DFT results

gamma-BrH$_4$N by HSE06+D3 → unit-cell volume (Z = 2) 134.4 Å³
Ca7Be (P-6m2) by PET-OMAD-S (machine-learned potential) → volume of the unit cell 282.4 Å³, number of atoms in the cell 8, volume per atom 35.29 Å³
CuHfPdSn$_2$ (I-4m2, no. 119) by PET-OMat-S (machine-learned potential) → volume of the unit cell (Z = 2) 196.9 Å³
LiZrAu4 (F-43m) by MACE-MPA-0 (machine-learned potential) → cell volume 460.8 Å³, number of atoms in the cell 24